First-principles data

Ge2NiH6 in P-3m1 by PBEsol+DMFT → coefficient of the T-linear term in the electronic heat capacity 5.391 mJ/(mol K²)
HfZr2Pt2NiAl3 in #38 by PBEsol+DMFT → coefficient of the T-linear term in the electronic heat capacity 5.220 mJ/(mol K²)